First-principles data

Calculations on intermetallic Ba$_{8}$PdPtAg$_{2}$ (No. 10) with DFT-r2SCAN yield a ΔE$_{hull}$ of 30 meV atom⁻¹, an energy of cohesion of 3.02 eV per atom, a density of states at the Fermi level of 0.62 per eV per atom, a γ$_{band}$ of 17.6 mJ/(mol K²), a ρ$_{calc}$ of 4.66 g/cm3 and a SOC-corrected formation energy of -0.357 eV per atom.
With DFT-r2SCAN, we obtain for PdCu6Ga (P-6m2) a ΔE$_{hull}$ of 65 meV atom⁻¹, an energy of cohesion of 3.89 eV per atom, a density of states at the Fermi level of 0.28 per eV per atom, a γ$_{band}$ of 5.28 mJ/(mol K²) and a ρ$_{calc}$ of 9.42 g/cm3.
With r²SCAN+rVV10, we obtain for Ba$_{5}$AuBi$_{2}$O (barium gold bismuth oxide) (No. 123) a ΔE$_{hull}$ of 82 meV atom⁻¹, an energy of cohesion of 3.97 eV per atom, a density of states at the Fermi level of 0.31 per eV per atom, a γ$_{band}$ of 6.57 mJ/(mol K²), a ρ$_{calc}$ of 6.47 g/cm3 and a SOC-corrected formation energy of -1.415 eV per atom.
With r²SCAN+U, we obtain for TbCdCr$_{2}$O$_{8}$ (terbium cadmium chromium oxide) (No. 119) a ΔE$_{hull}$ of 27 meV atom⁻¹, a density of states at the Fermi level of 0.08 per eV per atom, a γ$_{band}$ of 2.2 mJ/(mol K²), a ρ$_{calc}$ of 5.27 g/cm3 and a net magnetic moment excluding 4f moments of 1 μB per formula unit.
With DFT-r2SCAN, we obtain for intermetallic Mg$_{3}$Pd$_{2}$Au$_{2}$ (No. 12) a ΔE$_{hull}$ of 64 meV atom⁻¹, an energy of cohesion of 3.46 eV per atom, a density of states at the Fermi level of 0.30 per eV per atom, a γ$_{band}$ of 5.04 mJ/(mol K²), a ρ$_{calc}$ of 9.75 g/cm3 and a SOC-corrected formation energy of -0.577 eV per atom.
With DFT-r2SCAN, we obtain for intermetallic Zr$_{6}$Cu$_{5}$Al (No. 71) a ΔE$_{hull}$ of 75 meV atom⁻¹, an energy of cohesion of 4.93 eV per atom, a density of states at the Fermi level of 0.71 per eV per atom, a γ$_{band}$ of 20.0 mJ/(mol K²) and a ρ$_{calc}$ of 6.97 g/cm3.
With DFT-r2SCAN, we obtain for Y2Rh5Ge2Bi (P4/mbm) a ΔE$_{hull}$ of 56 meV atom⁻¹, an energy of cohesion of 5.30 eV per atom, a density of states at the Fermi level of 0.66 per eV per atom, a γ$_{band}$ of 15.5 mJ/(mol K²), a ρ$_{calc}$ of 9.82 g/cm3 and a SOC-corrected formation energy of -0.735 eV per atom.
Calculations on intermetallic Y$_{2}$Ni$_{2}$Pt$_{5}$Cu (No. 127) with DFT-r2SCAN yield a ΔE$_{hull}$ of 37 meV atom⁻¹, an energy of cohesion of 5.74 eV per atom, a density of states at the Fermi level of 0.51 per eV per atom, a γ$_{band}$ of 12.0 mJ/(mol K²), a ρ$_{calc}$ of 13.74 g/cm3 and a SOC-corrected formation energy of -0.733 eV per atom.
With DFT-r2SCAN, we obtain for Sc$_{4}$GaSiN$_{2}$ (No. 187) a ΔE$_{hull}$ of 137 meV atom⁻¹, an energy of cohesion of 5.50 eV per atom, a density of states at the Fermi level of 0.41 per eV per atom, a γ$_{band}$ of 7.68 mJ/(mol K²) and a ρ$_{calc}$ of 4.13 g/cm3.
With DFT-r2SCAN, we obtain for intermetallic Ba$_{4}$SrAg$_{5}$ (No. 123) a ΔE$_{hull}$ of 45 meV atom⁻¹, an energy of cohesion of 2.66 eV per atom, a density of states at the Fermi level of 0.89 per eV per atom, a γ$_{band}$ of 21.0 mJ/(mol K²) and a ρ$_{calc}$ of 5.90 g/cm3.
Calculations on intermetallic Nb$_{6}$RuIr$_{5}$ (No. 12) with DFT-r2SCAN yield a ΔE$_{hull}$ of 47 meV atom⁻¹, an energy of cohesion of 7.22 eV per atom, a density of states at the Fermi level of 0.82 per eV per atom, a γ$_{band}$ of 23.2 mJ/(mol K²), a ρ$_{calc}$ of 14.15 g/cm3 and a SOC-corrected formation energy of -0.508 eV per atom.
With r²SCAN+rVV10, we obtain for CsAm$_{2}$Cl$_{8}$ (cesium americium chloride) (No. 12) a ΔE$_{hull}$ of 16 meV atom⁻¹, an energy of cohesion of 3.71 eV per atom, a density of states at the Fermi level of 0.63 per eV per atom, a γ$_{band}$ of 16.2 mJ/(mol K²), a ρ$_{calc}$ of 5.15 g/cm3 and a SOC-corrected formation energy of -2.252 eV per atom.